Computed values

Q: What does DFT-HSE06 give for Na4NiRuO6 (C2)?
A: The maximum absolute local magnetic moment on Ru (atomic-sphere integration) is 1.62 Bohr magnetons, the maximum absolute local magnetic moment on Ni (atomic-sphere integration) is 1.04 Bohr magnetons and the maximum absolute local magnetic moment on O (atomic-sphere integration) is 0.23 Bohr magnetons.

Q: What does DFT-HSE06 give for a Mg monovacancy (V_Mg) in SrMg2N2 (P-3m1)?
A: The (−1/−2) level relative to the valence band maximum is 0.85 eV and the (−1/−2) level's depth below the conduction band minimum is 2.06 eV.

Task: estimate the r2SCAN with HSE06 band edges result for an O monovacancy (V_O) in Rb4ThMo4O16 (C2/c) (Wyckoff site 8f, x = 0.18, y = 0.29, z = 0.08, optimal growth conditions for forming this defect) (remark: further charges may be stable).
Answer: formation energy with the Fermi level at midgap 0.61 eV

Task: estimate the r2SCAN with the coupling to phonons result for RaThAuHgPb2 (P3m1).
Answer: r2SCAN Sommerfeld coefficient 7.14 mJ/(mol K²)

Task: estimate the DFT-r2SCAN result for K3Np2TiS6 (C2/m).
Answer: saturation magnetisation μ_0M_s 0.34 T

Q: What does r2SCAN with HSE06 band edges give for crystalline Au in contact with a-HfO2, with 7 O/nm² at the interface (remark: a learned potential made the glass; doubtful)?
A: The φBp is 1.127 eV.

Q: What does DFT-r2SCAN give for bcc Th?
A: The n(Th 6d) per atom summed over filled states is 3.0, the occupied Th 6d band centre relative to EF is -1.27 eV, the n(Th 5f) per atom summed over filled states is 0.4 and the occupied Th 5f band centre relative to EF is -0.76 eV.

Task: estimate the r2SCAN+rVV10 result for SrLaSbTe (R3m).
Answer: ⟨V_Bader⟩(Sr) 20.9 Å³, ⟨V_Bader⟩(La) 24.4 Å³, ⟨V_Bader⟩(Sb) 49.8 Å³ and ⟨V_Bader⟩(Te) 49.6 Å³